Formula & Space group & Method & Remark & Result \\
\hline
trigonal BaLaAg$_{2}$Zn$_{2}$ & #164 & PET-OMAD-S (machine-learned potential) & - & cell volume V 151.1 Å³; number of formula units Z 1 \\
tetragonal TaW$_{2}$H$_{8}$ & #123 & r²SCAN & - & cell volume V (Z = 1) 78.65 Å³ \\
Ga2SbSe & P4/mmm & MACE-MPA-0 (machine-learned potential) & - & unit-cell volume (4 atoms) 89.90 Å³ \\
K2PbSnBr2Cl4 & P21/c & r2SCAN+rVV10 & - & unit cell volume (Z = 2) 636.8 Å³ \\
tetragonal SrY$_{2}$Sn$_{2}$ & #127 & r²SCAN & - & unit cell volume 306.8 Å³; number of atoms in the cell 10 \\
cubic Y$_{2}$MgOs & #225 & r2SCAN+rVV10 & - & unit cell volume 350.1 Å³; number of atoms in the cell 16; volume per atom 21.88 Å³ \\
orthorhombic Ru$_{2}$Pt$_{4}$CoCu & #21 & HSE & doubtful & unit-cell volume (16 atoms) 230.8 Å³ \\
tetragonal LaRuNAs & #129 & optB86b-vdW & - & cell volume (Z = 2) 138.4 Å³ \\
RbCuAlF6 & Pnma & r2SCAN+U & - & unit cell volume 476.6 Å³; number of atoms in the cell 36; volume per atom 13.24 Å³ \\
h-BN & P63/mmc & rev-vdW-DF2 & - & volume of the unit cell (Z = 2) 35.98 Å³ \\
Sn2H2Cl4 & P21/c & r2SCAN+rVV10 & - & unit-cell volume (Z = 2) 393.5 Å³ \\
orthorhombic scandium orthoniobate & #65 & GGA-PBEsol & - & unit-cell volume (12 atoms) 141.3 Å³ \\
tetragonal Na$_{4}$Pd$_{2}$O & #139 & r²SCAN & - & unit cell volume 226.5 Å³; number of atoms in the cell 14 \\
tetragonal LiZnAsO$_{4}$ & #82 & SevenNet-l3i5+D3(BJ) (machine-learned potential) & - & unit cell volume 183.1 Å³; number of atoms in the cell 14 \\
rhombohedral Pb$_{3}$Zn$_{2}$S$_{5}$ & #160 & r2SCAN+rVV10+SOC & - & unit-cell volume (hexagonal axes, 30 atoms) 723.3 Å³ \\
tetragonal ZrTi$_{3}$Au$_{4}$In$_{8}$ & #139 & r²SCAN & - & volume of the unit cell (32 atoms) 625.6 Å³ \\
rhombohedral PbGe$_{3}$Te$_{4}$ & #160 & PET-OMat-S (machine-learned potential) & - & unit cell volume (hexagonal axes) 749.0 Å³; number of atoms in the cell 24 \\
rhombohedral SnGe$_{3}$Se$_{4}$ & #166 & SevenNet-0 (machine-learned potential) & - & cell volume V (hexagonal axes) 581.6 Å³; number of atoms in the cell 24; volume per atom 24.23 Å³ \\
tetragonal indium orthovanadate & #82 & r²SCAN & - & cell volume V 272.9 Å³; number of formula units Z 2 \\
orthorhombic digallium pentatelluride & #36 & HSE06+D3 & - & unit cell volume (28 atoms) 913.5 Å³; volume per atom 32.63 Å³ \\
trigonal YAl$_{2}$S$_{3}$ & #164 & r²SCAN & - & unit cell volume (6 atoms) 107.2 Å³ \\
orthorhombic FePd$_{3}$ & #47 & WC & - & unit cell volume (4 atoms) 56.11 Å³ \\
cubic CaCeReH$_{6}$ & #216 & r²SCAN & - & cell volume V (Z = 4) 397.8 Å³ \\
tetragonal RbScPb & #129 & r²SCAN & - & conventional cell volume (Z = 2) 227.0 Å³ \\